DFT results

Rb<sub>2</sub>BeO<sub>2</sub> in I4/mmm, No. 139 / r²SCAN / lowest zone-center optical phonon frequency (negative if imaginary): 58.14 cm-1
Co2TaAl in Fm-3m / r²SCAN / density of states at the Fermi level with spin-orbit coupling: 0.20 per eV per atom / SOC-corrected cohesive energy: 5.59 eV per atom
YMnInSe3 in P21/m / r²SCAN+rVV10 / energy above hull (E<sub>hull</sub>): 70 meV/atom / cohesive energy of the solid: 4.36 eV per atom / theoretical density: 4.98 g/cm3
Ga<sub>3</sub>BNAs<sub>3</sub> in Amm2, No. 38 / GGA-PBEsol / lowest zone-center optical phonon frequency (negative if imaginary): 70.94 cm-1